Calculations on Fe15GaGe4 (iron gallium germanide) [P4/mmm] with r2SCAN meta-GGA yield a bulk modulus B_0 of 164 GPa.

With r2SCAN meta-GGA, we obtain for GdRuRhGe2 (gadolinium ruthenium rhodium germanide) [I-4m2] a local magnetic moment on Gd of 7.11 μB.